Simulation summary

orthorhombic Nb2Ru (Fmmm, orthorhombic); vdW-DF3-opt2; unit-cell volume: 196.7 Å³; number of formula units Z: 4; volume per atom: 16.39 Å³
Tl2CeS2Br2 (I4/mmm); r2SCAN+rVV10; unit-cell volume (Z = 2): 460.9 Å³
tetragonal ZrTi2Ru (P4mm, tetragonal); optPBE-vdW; unit-cell volume (4 atoms): 69.67 Å³
Pt3AuPd2Cu6 (I4mm); PET-OMat-S (machine-learned potential); unit-cell volume: 333.6 Å³; number of formula units Z: 2